Computed values

r²SCAN run on Sc₄Ni₃Ga in Im3̄m, no. 229 finished: √⟨v_F²⟩ = 4.83 10⁵ m/s, ωp,a = 4.80 eV, plasma frequency ωp along b = 4.80 eV, ωp,c = 4.80 eV
r²SCAN run on Cr₃Ir₇ in C2/m, no. 12 finished: √⟨v_F²⟩ = 3.46 10⁵ m/s, ωp,a = 3.07 eV, plasma frequency ωp along b = 3.98 eV, ωp,c = 4.48 eV
r²SCAN run on YNb₂Al₄ in I4/mmm, no. 139 finished: √⟨v_F²⟩ = 4.78 10⁵ m/s, ωp,a = 3.42 eV, plasma frequency ωp along b = 3.42 eV, ωp,c = 4.18 eV
r²SCAN run on Sr₃Zn₄Al₂ in C2/m, no. 12 finished: √⟨v_F²⟩ = 4.48 10⁵ m/s, ωp,a = 2.67 eV, plasma frequency ωp along b = 4.14 eV, ωp,c = 2.98 eV
r²SCAN run on Nb3S2 in I4/mmm finished: √⟨v_F²⟩ = 5.44 10⁵ m/s, ωp,a = 5.12 eV, plasma frequency ωp along b = 5.12 eV, ωp,c = 2.45 eV, average plasma frequency parallel to the layers calculated with r2SCAN = 5.12 eV
r²SCAN run on Al₃Ge in Cmcm, no. 63 finished: √⟨v_F²⟩ = 9.46 10⁵ m/s, ωp,a = 8.21 eV, plasma frequency ωp along b = 1.28 eV, ωp,c = 7.42 eV
r²SCAN run on KBa₂Nb₄O₁₂ in I4/mmm, no. 139 finished: √⟨v_F²⟩ = 5.04 10⁵ m/s, ωp,a = 2.74 eV, plasma frequency ωp along b = 2.74 eV, ωp,c = 2.87 eV
r²SCAN run on YRuCu in Imma finished: √⟨v_F²⟩ = 4.60 10⁵ m/s, ωp,a = 3.45 eV, plasma frequency ωp along b = 5.43 eV, ωp,c = 3.59 eV
r²SCAN run on AgZn₃ in Pmm2, no. 25 finished: √⟨v_F²⟩ = 14.36 10⁵ m/s, ωp,a = 8.55 eV, plasma frequency ωp along b = 8.81 eV, ωp,c = 8.76 eV